DFT results

r²SCAN run on orthorhombic GeHPr [Cmcm] finished: unit-cell volume (Z = 4) = 213.2 Å³, volume per atom = 17.77 Å³
r2SCAN+rVV10 run on monoclinic La4SiSnTe2 [P2/m] finished: volume of the unit cell = 269.8 Å³, number of atoms in the cell = 8
optPBE-vdW run on orthorhombic CN5Ta6 [Amm2] finished: cell volume V = 282.4 Å³, number of formula units Z = 2
r²SCAN run on tetragonal Be3Cu5Zn2 [P4/mmm] finished: conventional cell volume (Z = 1) = 107.0 Å³, volume per atom = 10.70 Å³